RbCe(SO4)2·H2O (space group P21/c) was studied in r2SCAN+U, where its electron density of states mass equals 38 m_e, its effective density of conduction states at 300 K equals 5.8e+21 per cm³, its distance to the next conduction band of its spin equals 0.00 eV, its distance to the conduction bottom of the other spin equals 0.89 eV, its hole density of states mass equals 23 m_e and its effective density of valence states at 300 K equals 2.7e+21 per cm³.

Within r2SCAN+rVV10, Bi3InSe6 (space group Cmc21) is found to have an electron density of states mass of 1.4 m_e, an effective density of conduction states at 300 K of 4.1e+19 per cm³, a distance to the next conduction band of 0.00 eV, a hole mass of 1.8 m_e, a hole density of states mass of 6.4 m_e and an effective density of valence states at 300 K of 4.1e+20 per cm³.

Lu2O2Se (space group P-3m1) was studied in r2SCAN meta-GGA, where its electron density of states mass equals 0.49 m_e, its effective density of conduction states at 300 K equals 8.7e+18 per cm³, its distance to the next conduction band equals 1.82 eV, its hole mass equals 0.72 m_e, its hole density of states mass equals 2.0 m_e and its effective density of valence states at 300 K equals 7.3e+19 per cm³.

Within r2SCAN meta-GGA, BaNa2Si4 (space group Ima2) is found to have an electron density of states mass of 1.5 m_e, an effective density of conduction states at 300 K of 4.8e+19 per cm³, a distance to the next conduction band of 0.13 eV, a hole mass of 0.66 m_e, a hole density of states mass of 0.88 m_e and an effective density of valence states at 300 K of 2.1e+19 per cm³.